Computed values

Calculations on CoPt4 (I4/m) with DFT-r2SCAN yield a reflectance at 450 nm of 66 %, a reflectance at 550 nm of 68 %, a reflectance at 633 nm of 69 % and a reflectance at 650 nm of 69 %.
Calculations on HfZr2TiO8 (P-1) (temperature: 300) with DFT-r2SCAN yield a c-axis lattice thermal conductivity at 300 K from the Boltzmann transport equation with r2SCAN of 6.69 W m-1 K-1.
Calculations on the (001) surface of Ba2La2Se5 (Cmce) (ending in half a plane of Ba2Se over LaSe2) with r2SCAN+rVV10 yield an out-of-plane displacement of outer barium atoms (positive away from the slab centre) of -0.16 Å and an out-of-plane displacement of outer selenium atoms (positive away from the slab centre) of 0.55 Å.
With DFT-HSE06, we obtain for HfNb2O7 (C2/c) a theoretical Eg (direct) of 4.60 eV, a theoretical Eg (with SOC) of 4.48 eV, a D_calc of 6.45 g/cm^3 and an energy relative to competing phases of 21 meV atom⁻¹.
With DFT-r2SCAN, we obtain for Cu6PS5Br (R3c) a splitting of the top two valence bands of 0.00 eV.
With r2SCAN with the coupling to phonons, we obtain for PdSbTe (P2_13) a linear specific heat coefficient at the r2SCAN level of 4.07 mJ/(mol K²).
With DFT-r2SCAN, we obtain for LuCoC (P4_2/mmc) an absolute value of the nuclear quadrupole coupling constant of cobalt of 120 MHz, a highest-frequency Co NQR line of 25.6 MHz, a main component Vzz of the EFG tensor at C of -2.65 ×10²¹ V/m² and an EFG asymmetry parameter η at the C site of 0.08.
With r2SCAN+U, we obtain for cryolite-type Na3NiF6 a mass-specific isochoric heat capacity at 298 K of 0.894 J/(g K).